compound & space group & system & method & electronic heat capacity coefficient [mJ/(mol K²)] \\
\hline
V3Te2Se4 & Cm & -2% uniaxial strain along [010] & PBEsol+DMFT & 18.936 \\
V$_{2}$Cr$_{2}$GaSnC$_{2}$ & P$\bar{3}$m1, #164 & m/n superlattice, m = 2, n = 2 & PBEsol+DMFT & 22.128 \\
tantalum molybdenum sulfide TaMoS$_{4}$ & Pc, #7 & - & PBEsol+DMFT & 5.970 \\
Co-Ni-Cu compound Co$_{2}$NiCu & P2$_{1}$/m, #11 & -1.5% uniaxial strain parallel to [100] & PBEsol+DMFT & 73.60 \\
Y-Co-Al compound YCoAl$_{2}$ & Cmcm, #63 & - & PBEsol+DMFT & 8.616 \\
Co-Zn compound Co$_{3}$Zn & P4/mmm, #123 & (110) surface, 5.3 Å slab & PBEsol+DMFT & 91.68 \\
TiS & Pnma & on the lattice of TiSe & PBEsol+DMFT & 3.498 \\
titanium zinc oxide Ti$_{2}$ZnO & Cmcm, #63 & - & PBEsol+DMFT & 10.704 \\